LaScO<sub>3</sub>(010)/CuPd(110) interface | r²SCAN+rVV10 | interface spacing: 1.89 Å
Ru-terminated RuSi(111)/Co(0001) interface | r²SCAN+rVV10 | interface spacing: 1.98 Å
NaCl(110)/Ir(111) interface | r²SCAN+rVV10 | interface spacing: 2.64 Å
LaOBr(001)/Ag(001) interface | r²SCAN+rVV10 | interface spacing: 2.92 Å
YVO<sub>4</sub>(100)/Sb(0001) interface | r²SCAN+rVV10 | interface spacing: 2.50 Å
Sb(0001) on CeO2(111) (fluorite structure) | r²SCAN+rVV10 | interface spacing: 2.27 Å
corundum-type Ga<sub>2</sub>O<sub>3</sub>(11−20)/Cr(110) interface | r²SCAN+rVV10 | interface spacing: 1.09 Å
tetragonal zirconia-type HfO<sub>2</sub>(001)/Ni(001) interface | r²SCAN+rVV10 | interface spacing: 1.61 Å
Ta(110) on Ta2O5(110) (B-type pentoxide structure) | r²SCAN+rVV10 | interface spacing: 1.23 Å
quartz-type SiO<sub>2</sub>(0001)/Rh(001) interface | r²SCAN+rVV10 | interface spacing: 3.07 Å
TiSi(001)/Ce(111) interface | r²SCAN+rVV10 | interface spacing: 2.16 Å
Pt(111) on ZrO2(001) (tetragonal zirconia structure) | r²SCAN+rVV10 | interface spacing: 1.98 Å
brookite-type TiO<sub>2</sub>(001)/Ir(001) interface | r²SCAN+rVV10 | interface spacing: 1.81 Å
Sr-terminated SrZrO<sub>3</sub>(010)/Ta(110) interface | r²SCAN+rVV10 | interface spacing: 2.44 Å
Pd(001) on Bi2O3(010) (bismite structure) | r²SCAN+rVV10 | interface spacing: 1.80 Å
zinc blende-type BN(110)/Cr(110) interface | r²SCAN+rVV10 | interface spacing: 1.75 Å
GaN(10−10)/Ag(111) interface | r²SCAN+rVV10 | interface spacing: 2.31 Å